DFT results

crystal; space group; functional; remark; result
KAl₂SbO₆; Cm, monoclinic; r2SCAN+rVV10; -; total magnetic moment 0.00 μB/formula unit
RbBaNpS₄; I4mm, tetragonal; r2SCAN+rVV10; -; net moment per formula unit 0.00 μB
Cs₂GaBiH₂; Imm2, orthorhombic; r2SCAN+rVV10; -; net magnetic moment 0.00 μB per formula unit
W₃Mn₂C; P4₁32, cubic; r²SCAN; -; total magnetic moment per formula unit 0.00 μB
MnInAl₂; I4/mmm, tetragonal; LAK; other calculations of this phase find no net moment; total spin moment per formula unit 3.26 μB
ZnSe; P4/nmm, tetragonal; HSE06+D3; -; magnetic moment 0.00 μB per formula unit
Na₂Ga₂SiP₄; P4̄2₁m, tetragonal; r²SCAN; -; total magnetic moment per formula unit 0.00 μB
Sb₄TeSe₅; R3̄m, rhombohedral; r2SCAN+rVV10; -; net magnetisation 0.00 μB per formula unit
YV₄Ag₃O₁₂; C2/m, monoclinic; r²SCAN; -; M_tot per f.u. 0.02 μB
GaSi₄As; Imm2, orthorhombic; r²SCAN; -; total magnetic moment 0.00 μB/formula unit
hexacelsian (BaAl₂Si₂O₈); P3̄, trigonal; r2SCAN+rVV10; -; magnetic moment per formula unit 0.00 μB
MnCuGa; P6₃/mmc, hexagonal; MS-PBEl; other calculations of this phase find no net moment; magnetic moment 3.29 μB per formula unit